Calculated properties

Rb2CeAcTe4 in P2/m / r2SCAN+rVV10 / electron mass parallel to the b-axis 12 m₀
orthorhombic CaAl$_2$Se$_2$S$_2$ in Cccm / DFT-r2SCAN / electron mass parallel to the b-axis 0.53 m₀ / effective electron mass in the a direction 0.62 m₀ / m$_e$* along c 1.9 m₀
monoclinic LiV$_2$O$_2$F$_3$ in Cc / r2SCAN+U / m$_e$* along c 1.9 m₀ / electron mass parallel to the b-axis 18 m₀
monoclinic BaPm$_2$F$_8$ in C2/m / DFT-r2SCAN / conduction-band effective mass at 25° from [101] 0.95 m₀ / conduction-band effective mass at 3° from [10$\bar{1}$] 1.2 m₀ / electron mass parallel to the b-axis 1.5 m₀
triclinic NaSb$_5$O$_8$ in P$\bar{1}$ / DFT-r2SCAN / conduction-band effective mass at 15° from [110] 0.93 m₀ / conduction-band effective mass at 19° from [1$\bar{1}$$\bar{1}$] 2.2 m₀ / conduction-band effective mass at 8° from [01$\bar{1}$] 7.0 m₀
trigonal RbSrHoBr$_6$ in P$\bar{3}$1c / r2SCAN+rVV10 / effective mass of conduction electrons within the a–b plane 3.8 m₀ / m$_e$* along c 16 m₀
monoclinic MnGa$_2$Cl$_8$ in C2/m / r2SCAN+U+rVV10 / electron effective mass m* along a direction tilted 8° from the reciprocal axis a* 0.53 m₀ / effective electron mass at 8° to the c direction 0.77 m₀ / electron mass parallel to the b-axis 0.82 m₀
monoclinic Pb$_2$V$_5$O$_{12}$ in P2/c / r2SCAN+U / electron effective mass m* along a direction tilted 24° from the reciprocal axis a* 3.7 m₀ / conduction-band effective mass at 8° from [10$\bar{1}$] 33 m₀ / electron mass parallel to the b-axis 49 m₀
orthorhombic RbMgPdF$_6$ in Imma / DFT-r2SCAN / effective electron mass in the a direction 49 m₀
rhombohedral K$_2$PmInCl$_6$ in R3 / r2SCAN+rVV10 / effective mass of conduction electrons within the a–b plane 3.3 m₀ / m$_e$* along c 2.8 m₀
triclinic Ag$_2$HgNpO$_6$ in P$\bar{1}$ / DFT-r2SCAN / conduction-band effective mass at 8° from [1$\bar{1}$$\bar{1}$] 2.9 m₀ / conduction-band effective mass at 12° from [1$\bar{1}$1] 5.1 m₀ / conduction-band effective mass at 26° from [111] 19 m₀
monoclinic YSb$_3$Se$_6$ in P2$_1$/m / r2SCAN+rVV10 / electron mass parallel to the b-axis 0.24 m₀ / m$_e$* at 17° from the ab-plane normal 0.34 m₀ / electron effective mass m$_e$* at 17° from a 2.3 m₀
orthorhombic C$_7$H$_6$BrCl in Pna2$_1$ / r2SCAN+rVV10 / effective electron mass in the a direction 2.1 m₀ / m$_e$* along c 12 m₀
triclinic C$_{20}$H$_{16}$O$_2$ in P$\bar{1}$ / r2SCAN+rVV10 / conduction-band effective mass at 12° from [110] 8.6 m₀ / conduction-band effective mass at 17° from [1$\bar{1}$0] 19 m₀
tetragonal FeTaNbO$_6$ in P4$_2$nm / r2SCAN+U / effective mass of conduction electrons within the a–b plane 2.8 m₀ / m$_e$* along c 1.1 m₀
monoclinic C$_{19}$H$_{16}$N$_4$O in Cc / r2SCAN+rVV10 / electron effective mass m* along a direction tilted 18° from the reciprocal axis a* 15 m₀ / electron mass parallel to the b-axis 19 m₀